## Fe2BiAsO6 (R3, rhombohedral)
PBEsol results
unit-cell volume (hexagonal axes, Z = 3): 350.7 Å³

## SrGe3Si (I4mm)
BLYP results
cell volume (Z = 2): 246.6 Å³
volume per atom: 24.66 Å³

## TaW2N5 (Pca2_1, orthorhombic)
r2SCAN results
unit cell volume (32 atoms): 374.4 Å³

## metallic silver
GFN1-xTB (tight binding) results
volume of the conventional unit cell: 75.62 Å³
number of atoms in the cell: 4
volume per atom: 18.90 Å³

## Sr2SnS3 (C2/c, monoclinic)
MACE-MPA-0 (machine-learned potential) results
unit cell volume (Z = 4): 656.6 Å³

## KBa2O (Cmme)
PBE results
volume of the unit cell (Z = 4): 878.2 Å³

## Na3Si17 (Fd-3m, cubic)
r2SCAN results
unit-cell volume: 3187 Å³
number of formula units Z: 8

## Ti3RhIr8 (P2/m)
HSE06 results
unit cell volume: 168.7 Å³
number of formula units Z: 1